| Formula | Space group | Functional | Result |
|---|---|---|---|
| Zr3Si3N8 | R3 | GGA-PBEsol | cell volume V (hexagonal axes, 42 atoms) 489.7 Å³ |
| monoclinic KLa6Hf10Se6S20 | C2/m, No. 12 | r²SCAN | conventional cell volume 2157 Å³; number of formula units Z 2; volume per atom 25.08 Å³ |
| tetragonal zirconium oxide sulfide | P-4m2, No. 115 | GGA-PBEsol | cell volume V (Z = 2) 113.6 Å³ |
| monoclinic Bi7Cu16MnO32 | C2, No. 5 | r2SCAN+U | conventional cell volume (112 atoms) 1280 Å³ |